Calculated properties

| crystal | space group | theory | result |
|---|---|---|---|
| AgAu2 | Cmmm | SevenNet-l3i5 (machine-learned potential) | unit-cell volume (Z = 2) 111.1 Å³ |
| Cd3BN3 | P4/mmm | OFR2 | unit-cell volume (Z = 1) 93.71 Å³ |
| V5S2Se4Te4 | P3m1 | rev-vdW-DF2 | unit-cell volume 320.4 Å³; number of formula units Z 1 |
| TiCo4Cu | F-43m | EAM (force field) | unit-cell volume (24 atoms) 303.0 Å³ |